Simulation summary

tetragonal PbZn4S3Se2 in I-4m2 was studied in DFT-PBEsol, where its min. optical phonon freq. at Γ (imag. as negative) equals -45.07 1/cm.
Within DFT (r2SCAN), tetragonal V4CrMn in P4/mmm is found to have a min. optical phonon freq. at Γ (imag. as negative) of 79.51 1/cm.
rhombohedral B5P3AsSb in R3m (+3.6% shear strain between [1-100] and [0001]) was studied in DFT-PBEsol, where its min. optical phonon freq. at Γ (imag. as negative) equals 86.58 1/cm.
In4AlGaN4Sb2 in P1 was studied in DFT (r2SCAN), where its min. optical phonon freq. at Γ (imag. as negative) equals 44.61 1/cm.
CaCl2-type platinum dioxide (-4.5% uniaxial strain along [001]) was studied in DFT (r2SCAN), where its min. optical phonon freq. at Γ (imag. as negative) equals 176.3 1/cm.
Within PET-OMat-S (machine-learned potential), hexagonal Zr3RhGa5 in P-62m is found to have a min. optical phonon freq. at Γ (imag. as negative) of 107.9 1/cm.
Ca3PbS4 in P4/mmm was studied in DFT (r2SCAN), where its min. optical phonon freq. at Γ (imag. as negative) equals 54.58 1/cm, its average electronic part of the relative permittivity equals 6.596 and its static refractive index n(0) averaged over directions equals 2.568.
Within DFT (r2SCAN), Zn2SnSiBiAs3 in P1 is found to have a min. optical phonon freq. at Γ (imag. as negative) of 56.94 1/cm.